Simulation summary

According to r2SCAN+rVV10, Ca3Sn2Sb2Te2 (space group P-3m1) has a formation energy of -1.11 eV/atom.
According to r2SCAN, Al2Zr2O7 (space group Fd-3m) has a computed Eg (direct) of 0.221 eV.